(103)-oriented Sr2Cu3O4Br2 surface (I4/mmm), terminated by a half-occupied layer of Cu over O2Br / DFT-r2SCAN / displacement of surface copper atoms away from the middle of the slab 0.06 Å
(10-10)-oriented CaCo2F6 surface (P-31m), terminated by a half-occupied layer of CaF2 over CoF2 / r²SCAN+U / displacement of surface fluorine atoms away from the middle of the slab -0.06 Å / displacement of surface calcium atoms away from the middle of the slab -0.49 Å
C6H8CdI2N4 (C2/c), (201) surface, ending in H over H (out of NH), C, C, half a plane of I, C, N (out of NH), H and N / r²SCAN+rVV10 / displacement of surface hydrogen atoms away from the middle of the slab 0.03 Å
(100)-oriented La4ZnIn3 surface (P4/mmm), terminated by a half-occupied layer of La over ZnIn3 / DFT-r2SCAN / displacement of surface lanthanum atoms away from the middle of the slab -0.30 Å
Mg2Ti3O8 (C2/m), (31-1) surface, ending in O over O and TiO / DFT-r2SCAN / displacement of surface oxygen atoms away from the middle of the slab 0.03 Å
(011)-oriented Co4Ni3 surface (Immm), terminated by a half-occupied layer of Ni over Ni and Co / DFT-r2SCAN / displacement of surface nickel atoms away from the middle of the slab -0.16 Å
(20-1)-oriented Ba3Zn2P4 surface (C2/m), terminated by a half-occupied layer of Ba over P / r²SCAN+rVV10 / displacement of surface barium atoms away from the middle of the slab -0.25 Å
(010)-oriented Ca2CrN3 surface (P-1), terminated by Ca over N / DFT-r2SCAN (remark: The ionisation energy lies outside the usual range, so it may be wrong) / displacement of surface calcium atoms away from the middle of the slab -0.21 Å
(103)-oriented InSbSe3 surface (Pnma), terminated by a half-occupied layer of Se over Se, In, Sb, Se, Sb, InSe, a half-occupied layer of Se and Se / r²SCAN+rVV10 / displacement of surface selenium atoms away from the middle of the slab -1.96 Å
(110)-oriented titanite-type CaAlTaO5 surface, terminated by O over Ca / DFT-r2SCAN / displacement of surface oxygen atoms away from the middle of the slab -0.06 Å
(001)-oriented CePdGa6 surface (P4/mmm), terminated by a half-occupied layer of Ce over Ga / DFT-r2SCAN / displacement of surface cerium atoms away from the middle of the slab -0.42 Å
TbCrO4 (I41/amd), (110) surface, ending in 2 O over TbCr, pattern: 2 of 2 that end so / DFT-r2SCAN / displacement of surface oxygen atoms away from the middle of the slab 0.04 Å
(001)-oriented α-ThSi2-type LaGe2 surface, terminated by Ge over La / DFT-r2SCAN / displacement of surface germanium atoms away from the middle of the slab -0.35 Å
(112)-oriented La2Pd4InSn3 surface (P-4m2), terminated by PdSn over La2Pd2InSn / DFT-r2SCAN / displacement of surface palladium atoms away from the middle of the slab -0.49 Å / displacement of surface tin atoms away from the middle of the slab 0.09 Å
CuAu-ordered Ga2SbAs (P-4m2), (112) surface, ending in Ga2SbAs over Ga2SbAs / r²SCAN+rVV10 / displacement of surface gallium atoms away from the middle of the slab -0.48 Å / displacement of surface antimony atoms away from the middle of the slab 0.37 Å / displacement of surface arsenic atoms away from the middle of the slab 0.13 Å
(0001)-oriented Sc2InSe surface (P6_3/mmc), terminated by a half-occupied layer of Se over Sc / DFT-r2SCAN / displacement of surface selenium atoms away from the middle of the slab -0.04 Å